According to r²SCAN, orthorhombic Ir$_{8}$Y$_{3}$B$_{6}$ (space group Fmmm) has a colour parameter L* of 76, a redness (a*) of 3, a b* value of 3 and a chroma C* of 4.

According to r²SCAN, trigonal MnLiTeO$_{6}$ (space group P312) has a colour parameter L* of 44, a redness (a*) of 0.00, a b* value of -12 and a chroma C* of 12.